DFT results

## NiTi$_2$O$_5$ [Cmcm]
r2SCAN+U results
mean electron effective mass: 2.90 electron masses

## LiCuHgPbTe$_4$ [I$\bar{4}$]
r2SCAN meta-GGA results
density of states within about 0.4 eV of the Fermi level: 0.272 states/eV per atom
highest zone-centre vibration of the computed cell: 330.1 cm⁻¹
energy of mixing from Cu2HgPbTe4 and Li2HgPbTe4 in the I-42m structure: -2.363 meV/atom

## 3R-AgGaO$_2$
r2SCAN shifted to the HSE06 gap results
refractive index at long wavelengths: 2.23
electronic permittivity: 4.96
refractive index at 589 nm: 2.31
birefringence at long wavelengths: 0.091
birefringence at 589 nm: 0.117
onset of direct absorption at 1 per μm: 4.02 eV

## BaLa$_2$ZnO$_5$ [I4/mcm], electron carriers
r2SCAN+SOC results
Seebeck coefficient at 600 K (doping 1e+18 per cm³): -589 μV/K
Seebeck coefficient at 600 K (doping 1e+19 per cm³): -392 μV/K
Seebeck coefficient at 600 K (doping 1e+20 per cm³): -202 μV/K
Seebeck coefficient at 600 K (doping 1e+21 per cm³): -58 μV/K

## LaGa$_4$Al$_2$ [Immm]
r2SCAN meta-GGA results
states at the Fermi level per eV per atom of its element (La 5d): 0.22
states at the Fermi level per eV per atom of its element (La 4f): 0.055
states at the Fermi level per eV per atom of its element (Ga 4s): 0.019
states at the Fermi level per eV per atom of its element (Ga 4p): 0.077
states at the Fermi level per eV per atom of its element (Al 3p): 0.080

## MgB$_2$C$_2$ [Cmce], antisite C on the B sublattice, Wyckoff 8e, x = 0.25, y = 0.09, z = 0.25
r2SCAN with HSE06 band edges results
transition level above valence band (+1/0): 1.57 eV
transition level below conduction band (+1/0): 0.32 eV

## MnCu$_8$Zn$_2$ [P$\bar{1}$]
r2SCAN meta-GGA results
nearest neighbours (Cu–Cu): 2.53 Å
nearest neighbours (Cu–Zn): 2.54 Å
nearest neighbours (Mn–Cu): 2.58 Å

## V4GaAl4 [I4/mmm]
r2SCAN meta-GGA results
field gradient Vzz (V): 1.41 ×10²¹ V/m²
field gradient's asymmetry (V): 0.83
quadrupole coupling size (V): 1.78 MHz
highest NQR line (V): 0.353 MHz
field gradient Vzz (Ga): 4.89 ×10²¹ V/m²
field gradient's asymmetry (Ga): 0.00

## Mg2PN3 [Cmc21]
r2SCAN meta-GGA results
largest shear thickness coupling k2: 24.0 %
largest clamped film e31f: 2.29 C/m²
largest harvesting figure: 35.9 GPa

## double perovskite Ba$_2$InTaO$_6$
HSE06 hybrid DFT results
theoretical least direct gap: 5.93 eV
theoretical band gap with spin-orbit coupling: 5.84 eV

## BeCd$_2$Te$_3$ [P3m1]
evGW0@r2SCAN results
theoretical band gap: 2.17 eV

## YNbNi [Pmmn]
r2SCAN meta-GGA results
mean Bader charge (Y): 1.45 e
mean Bader charge (Nb): 0.19 e
mean Bader charge (Ni): -1.65 e

## dmitryivanovite (CaAl$_2$O$_4$), Si substitutional on Al, Wyckoff 4e, x = 0.23, y = 0.06, z = 0.37
r2SCAN with HSE06 band edges results
remark: further charges may be stable
transition level above valence band (+1/-1): 6.15 eV
transition level below conduction band (+1/-1): 0.11 eV

## Cd4TeSe3 [P-43m], holes
r2SCAN+SOC results
remark: The undoped crystal's own electrons and holes change the coefficient by 10 μV/K or more up to 10¹⁸ per cm³ at 900 K, and the second set's often at heavier doping and lower temperature too. Those values hang on the gap, and on giving electrons and holes the same relaxation time. r2SCAN usually makes a gap too narrow. HSE06 gives these bands a gap of 1.21 eV
highest power factor over relaxation time (300 K): 6.3 ×10¹⁰ W/(m K² s)
highest power factor over relaxation time (600 K): 20 ×10¹⁰ W/(m K² s)
highest power factor over relaxation time (900 K): 40 ×10¹⁰ W/(m K² s)

## InCr$_5$Se$_8$ [Cm]
r2SCAN meta-GGA results
Curie temperature: 159 K
mean field temperature: 273 K
Curie Weiss temperature: 248 K
magnon bandwidth: 82 meV
spin wave stiffness: 84 meV Å²
exchange stiffness: 1.6 pJ/m

## orthorhombic SiS$_2$(100)/tetragonal MgF$_2$(101) junction
r2SCAN+rVV10 results
work of separation: 0.173 J/m²
shortest distance across: 2.90 Å
interface dipole: -0.464 eV

## SrInIO6 [P-31c]
r2SCAN meta-GGA results
energy above hull: 0.0 meV/atom
cohesive energy: 4.03 eV/atom
density: 5.31 g/cm³
formation energy with spin-orbit coupling: -1.519 eV/atom

## non-crystalline Al$_3$NO$_3$, Cl substitutional on N
HSE06 hybrid DFT results
remark: this method failed its lab check in oxides; a learned potential made the glass; the carrier often lies away from the defect
standard deviation over sites of the transition level above valence band (+2/+1): 0.27 eV
standard deviation over sites of the transition level above valence band (+1/0): 0.51 eV
standard deviation over sites of the transition level above valence band (+2/0): 0.30 eV

## AuGe$_2$S$_2$ [C2/m], hole-type charge carriers
HSE06+SOC results
Seebeck coefficient at 900 K (doping 1e+18 per cm³): 23 μV/K
Seebeck coefficient at 900 K (doping 1e+19 per cm³): 23 μV/K
Seebeck coefficient at 900 K (doping 1e+20 per cm³): 23 μV/K
Seebeck coefficient at 900 K (doping 1e+21 per cm³): 19 μV/K

## CaNiSi$_3$ [I4mm], neutral Ca vacancy defect, 25-atom host supercell
r2SCAN meta-GGA results
density of states within about 0.4 eV of the Fermi level: 0.303 states/eV per atom

## La$_4$NiAl$_3$O$_{12}$ [I4/mmm]
r2SCAN+U results
quadrupole coupling size (Ni): 45.7 MHz
highest NQR line (Ni): 22.9 MHz

## MnV4O12 [C2], at 300 K
r2SCAN+U results
median speed (heat carriers): 2.0 km/s

## La$_2$RuAl$_3$ [R$\bar{3}$m]
r2SCAN meta-GGA results
nearest neighbours (Ru–Al): 2.80 Å
nearest neighbours (La–Al): 3.28 Å

## TaNb5Ru6 [Cmmm]
r2SCAN meta-GGA results
mean interband ε2 from 800 to 2500 nm: 44